First-principles data

r2SCAN meta-GGA gives Ru₃ReY₂ [P6₃/mmc] a mass density of 10.35 g/cm³, a formation energy ΔEcp relative to the most competing phases of 7 meV/atom, an atomization energy per atom of 6.08 eV per atom and an electronic DOS g(EF) of 0.77 per eV per atom. r2SCAN meta-GGA gives Sr₄Ni₂O₁₁As₂ [R-3m] a formation energy of -2.21 eV per atom. r2SCAN+D4 predicts that lanthanum bromide (LaBr₃) [P6₃/mmc] has a mass density of 3.80 g/cm³ and a formation energy ΔEcp relative to the most competing phases of 154 meV/atom. Experimentally, LaBr3 (P63/m) has a density of 5.057 g/cm³ (298 K). PET-MAD-S 1.6 (machine-learned potential) gives WMoCSi [P3m1] an elastic constant C44 of 184.4 GPa, a Poisson's ratio (Hill) of 0.274, a longitudinal sound speed in the polycrystalline material of 6.463 km/s, a polycrystalline transverse sound velocity of 3.605 km/s and a Debye characteristic temperature from elastic data of 515.0 K. r2SCAN meta-GGA gives Cs2ZrI6 [Fm-3m] a mass density of 4.49 g/cm³, a formation energy ΔEcp relative to the most competing phases of -83 meV/atom and an atomization energy per atom of 3.10 eV per atom. r2SCAN meta-GGA gives ThRh3B [Pm-3m] a mass density of 11.92 g/cm³, a formation energy ΔEcp relative to the most competing phases of -30 meV/atom, an atomization energy per atom of 6.62 eV per atom and an electronic DOS g(EF) of 0.08 per eV per atom. PET-OMat-S (machine-learned potential) gives ordered W₀.₅Mo₀.₅Ge₀.₅Si₁.₅ [P4mm] a volume of 14.0 Å³ per atom. r2SCAN meta-GGA gives Eu₄CaF₁₀ [Immm] (remark: the magnetic order is undecided) a maximum atomic magnetic moment μ_max of 6.77 μ_B, a net magnetization of 1.38 T and an energy of the lowest non-ferromagnetic order relative to the ferromagnetic state of 0.0 meV per magnetic atom.